Simulation summary

- WZ indium phosphide, +0.75% strain applied along the [1-100] axis: GFN1-xTB (tight binding) lowest optical phonon at the zone centre (negative if imaginary) 46.40 cm⁻¹
- tetragonal In2PdNi intermetallic (#123), under +2.25% shear between [001] and [100]: DFT-PBEsol lowest optical phonon at the zone centre (negative if imaginary) 46.22 cm⁻¹
- fergusonite YNbO4 (C2/c): DFT-r2SCAN lowest optical phonon at the zone centre (negative if imaginary) 132.0 cm⁻¹, mean lattice thermal conductivity at 300 K 5.027 W/(m K), mean lattice thermal conductivity at 300 K with a single isotope of each element 5.030 W/(m K)
- trigonal Cs6OPo2 (#164): DFT-PBEsol lowest optical phonon at the zone centre (negative if imaginary) 23.18 cm⁻¹, mean electronic relative permittivity 4.969, long-wavelength refractive index (mean over directions) 2.229
- Zr5Al (Cmmm): DFT-PBEsol lowest optical phonon at the zone centre (negative if imaginary) 91.92 cm⁻¹
- orthorhombic CdZnHg2STe3 (#38): DFT-r2SCAN lowest optical phonon at the zone centre (negative if imaginary) 20.30 cm⁻¹
- trigonal Rh2Pt7 intermetallic (#162): PET-MAD-S 1.6 (machine-learned potential) lowest optical phonon at the zone centre (negative if imaginary) 70.09 cm⁻¹
- orthorhombic Ag2HgSiS2Se2 (#42): DFT (LDA) lowest optical phonon at the zone centre (negative if imaginary) 16.44 cm⁻¹